Within SevenNet-l3i5 (machine-learned potential), tetragonal CrNi4 in I4/m is found to have a volume of the conventional unit cell (10 atoms) of 109.2 Å³.
rhombohedral Ti12Ga8N3 in R32 was studied in r²SCAN, where its unit cell volume (hexagonal axes, 69 atoms) equals 961.2 Å³ and its volume per atom equals 13.93 Å³.
Within PET-OMat-S (machine-learned potential), MgCuSbBr in P4/mmm is found to have a volume of the unit cell (4 atoms) of 93.02 Å³ and a volume per atom of 23.25 Å³.
tetragonal KIn2CSb in P4mm was studied in r²SCAN, where its cell volume equals 141.2 Å³ and its number of formula units Z equals 1.